First-principles data

Calculations on YAgO in Cmce with DFT-r2SCAN yield an optical reflectivity R at 450 nm of 34 %, an optical reflectivity R at 550 nm of 44 %, an optical reflectivity R at 633 nm of 48 % and an optical reflectivity R at 650 nm of 49 %.
With HSE06+SOC, we obtain for holes in the valence band of NbSbO4 in Pnna an absolute Seebeck coefficient S(T = 600 K) at doping level N = 1e+18 cm⁻³ of 730 uV/K, an absolute Seebeck coefficient S(T = 600 K) at doping level N = 1e+19 cm⁻³ of 532 uV/K, an absolute Seebeck coefficient S(T = 600 K) at doping level N = 1e+20 cm⁻³ of 333 uV/K and an absolute Seebeck coefficient S(T = 600 K) at doping level N = 1e+21 cm⁻³ of 139 uV/K.
Calculations on Pd5Pt2Zn2 in Cc with DFT-r2SCAN yield a product of resistivity and electron mean free path along the least favourable axis of 27.3 ×10⁻¹⁶ Ω m².
With DFT-HSE06, we obtain for AgGaSe2 (silver gallium selenide) in P-4m2 (keeping the AgAlSe2 lattice) a theoretical energy band gap of 0.97 eV. When unstrained AgGaSe2 (chalcopyrite, I-42d) is measured, the band gap is 1.83 eV (300 K).